{"formula": "V5Mn4Ga", "sg": "P4/mmm", "xc": "r2SCAN", "V 3d partial density of states at the Fermi level per eV per V atom": 0.92, "Mn 3d partial density of states at the Fermi level per eV per Mn atom": 0.38, "Ga 4s partial density of states at the Fermi level per eV per Ga atom": 0.047, "Ga 4p partial density of states at the Fermi level per eV per Ga atom": 0.20}
{"formula": "Li2Ag4InGa", "sg": "P4/mmm", "xc": "r2SCAN", "Ag 4d partial density of states at the Fermi level per eV per Ag atom": 0.056, "In 5s partial density of states at the Fermi level per eV per In atom": 0.085, "In 5p partial density of states at the Fermi level per eV per In atom": 0.64, "Ga 4s partial density of states at the Fermi level per eV per Ga atom": 0.077, "Ga 4p partial density of states at the Fermi level per eV per Ga atom": 0.64}